Q: What does r²SCAN give for monoclinic AgInTeSe (No. 9)?
A: The Frohlich binding (hole) is 7 meV and the Frohlich binding (electron) is 3 meV.

Q: What does r²SCAN give for MgCdSe2 (R3m)?
A: The Frohlich binding (hole) is 40 meV and the Frohlich binding (electron) is 18 meV.